DFT results

compound & space group & system & method & remark & result \\
\hline
Sb substituting for N at the Pt(001)/GaN(0001) interface & - & incorporated dose: 1.42x10^14 at/cm2 & r2SCAN & a nearly equal site gives another shift; a lone dopant may differ; an idealized interface; this method failed its lab check on Si and Ge & energy at the N site in bulk GaN relative to the main interface site 4.28 eV; relative energy (N-site substitution in the 6th GaN atomic layer vs. main interfacial site) 4.13 eV; energy difference ΔE when replacing N in the fourth GaN atomic layer, measured from the main interface site 3.82 eV; E_rel (N site, GaN atomic layer 2, main interface site = 0) 0.22 eV; E(X_N, interface) − E(X, main interface site) 0.00 eV \\
monoclinic RbMgC2O6 & C2/c, No. 15 & - & r2SCAN & - & ⟨V_Bader⟩(Rb) 25.4 Å³; ⟨V_Bader⟩(Mg) 4.7 Å³; ⟨V_Bader⟩(C) 3.1 Å³; ⟨V_Bader⟩(O) 16.1 Å³ \\
rhombohedral In3ScTe6 & R3, No. 146 & - & PBEsol & - & elastic tensor component C44 9.57 GPa; Poisson's ratio (Hill) 0.390; longitudinal sound velocity v_l (polycrystalline) 3.255 km/s; transverse sound velocity v_t of the polycrystalline aggregate 1.380 km/s; θ_D^el 147.2 K \\
Ccce AuSn4(001) on P6/mmm TaB2(10-12) & - & - & r2SCAN+rVV10 & - & W_sep 2.53 J m⁻²; shortest nearest-neighbour distance across the interface 2.85 angstrom; work function difference (film minus the substrate) 0.08 eV \\